DFT results

* ScMg$_{3}$Zn$_{8}$ in #156: DFT (r2SCAN) formation energy -0.23 eV/atom
* Rh$_{3}$Te$_{4}$ in #12: DFT (r2SCAN) formation energy -0.43 eV/atom
* UNi₂Tl₂S₄ in C2/m, no. 12: DFT (r2SCAN) formation energy -0.89 eV/atom
* K$_{2}$ScAlO$_{4}$ in #82: DFT (r2SCAN) formation energy -2.85 eV/atom
* L21 YPd$_{2}$Sn: MACE-MPA-0 (machine-learned potential) formation energy -0.88 eV/atom
* Ba2CdIn7 in P-4m2: rSCAN (remark: doubtful: it includes the strain energy of another functional's geometry) formation energy -0.48 eV/atom
* Cu$_{2}$HgTiS$_{4}$ in #121: DFT (r2SCAN) formation energy -0.74 eV/atom
* aluminum arsenide in #136: DFT (r2SCAN) formation energy -0.55 eV/atom; vs measured: AlAs (F-43m): formation enthalpy = -28 kcal/mol